Simulation summary

DFT-r2SCAN run on TaRu5Al4 (P-1), neutral Ru vacancy (next to 6 Al, 6 Ru and 2 Ta), 30-atom cell, from the pure elements finished: formation energy = 2.2 eV
DFT-r2SCAN run on orthorhombic MgGeN₂, V_N⁰ center, Wyckoff position 4a at (0.1, 0.14, 0.41), N-rich limit finished: formation energy = 3.5 eV
DFT-HSE06 run on La₄SbP₂Se (#10), Oᵢ⁰ center, 32-atom supercell, referenced to the pure elements (remark: doubtful: it includes the strain energy of another functional's geometry) finished: formation energy = -3.2 eV
r2SCAN+rVV10 run on YAlC (#63), V_Al⁰ center, Al-rich finished: formation energy = 3.3 eV
DFT-PBEsol run on Au₂Zn₂In (#139), Au_Zn⁰ center, 25-atom supercell, referenced to the pure elements finished: formation energy = 0.2 eV
r2SCAN+rVV10 run on SnGeTe₂ (#160), V_Te⁰ center, Wyckoff position 3a at (0, 0, 0.6), Te-rich limit finished: formation energy = 1.7 eV
DFT-r2SCAN run on LiCa₂Rh₂ (#71), V_Ca⁰ center, Ca-rich finished: formation energy = 2.2 eV
DFT-HSE06 run on Y₃Sc₂In₃N₈ (#8), V_N⁰ center (site 8 of 8), 32-atom supercell, referenced to the pure elements (remark: doubtful: it includes the strain energy of another functional's geometry) finished: formation energy = 2.7 eV